1. YBiO3 (R3c): r2SCAN net moment per formula unit 0.00 μB
2. NiTeO₃·H₂O (P2₁): r²SCAN+U net moment per formula unit 0.00 μB
3. Na₂OsRuF₁₂ (C2): r2SCAN (remark: another spin order may be lower) net moment per formula unit 6.00 μB
4. FeNi₄PdSb (P4/mmm): r2SCAN net moment per formula unit 0.00 μB
5. Ca₃FeO₄ (Pmmm): r2SCAN net moment per formula unit 0.00 μB
6. Sr₅Cd₃ (I4/mcm): r2SCAN net moment per formula unit 0.00 μB
7. UB₉ (R3̄m): PBE net moment per formula unit 0.00 μB
8. Li4MoO5 (I4): r²SCAN+U net moment per formula unit 0.00 μB
9. V5BO9 (Cmc21): PBE+U (remark: other calculations of this phase find no net moment) net moment per formula unit 10.01 μB
10. Sr2AsF (I-42d): r2SCAN net moment per formula unit 0.00 μB
11. Ti₁₅FeC₁₆ (Im3̄m): r2SCAN (remark: the magnetic order is undecided) net moment per formula unit 2.57 μB
12. rock-salt CrN (Fm-3m): r2SCAN net moment per formula unit 0.00 μB
13. Hf₂Zr₂AsN₄Br₂ (R3̄m): r²SCAN+D4 net moment per formula unit 0.00 μB
14. schreibersite (triiron phosphide): PBE net moment per formula unit 5.65 μB
15. SrAgBi (P6₃/mmc): r2SCAN net moment per formula unit 0.00 μB
16. Na₂MnGe₂Se₆ (I4/mcm): r2SCAN (remark: in its own antiferromagnetic order) net moment per formula unit 0.00 μB
17. Hf₄Al₂CN (P3̄m1): r2SCAN net moment per formula unit 0.00 μB
18. Ni₃PdIn₄ (P6̄m2): r²SCAN+rVV10 net moment per formula unit 0.00 μB
19. Li3Mg2Ni2RuO8 (Fmm2): r²SCAN+U net moment per formula unit 0.00 μB
20. KV₄O₁₀ (Cmcm): rev-vdW-DF2 (remark: in its own antiferromagnetic order) net moment per formula unit 0.00 μB
21. Bi₂FeAlSe₆ (R3): rSCAN (remark: another spin order may be lower) net moment per formula unit 5.0 μB
22. Fe7InCN (P4/nmm): HISS (remark: doubtful: the cells may be in different spin or electronic states, so their differences needn't come from the stated change; another spin order may be lower) net moment per formula unit 18.69 μB
23. AuS₂ (C2/c): r²SCAN+rVV10 net moment per formula unit 0.00 μB
24. LiCuHfSe3 (Cmc21): r2SCAN net moment per formula unit 0.00 μB
25. NaLaTe₄ (P4/nbm): r²SCAN+rVV10 net moment per formula unit 0.00 μB
26. V₂(BO₃)(CO₃) (P2/c): r2SCAN net moment per formula unit 0.00 μB
27. Co₃Ag₃Sn₂ (Pmm2): PBEsol (remark: another spin order may be lower) net moment per formula unit 3.98 μB
28. YMg2Pt (Cmcm): r²SCAN+rVV10 net moment per formula unit 0.00 μB
29. MnAg4Pt4 (Cm): r2SCAN (remark: another spin order may be lower) net moment per formula unit 4.65 μB
30. Sr₂₄HfTi₇O₄₀ (I4̄m2): r²SCANh net moment per formula unit 0.00 μB
31. Zn2SiO4 (I-42d): r²SCAN+rVV10 net moment per formula unit 0.00 μB
32. PaRu₂Au (P4/mmm): r2SCAN net moment per formula unit 0.51 μB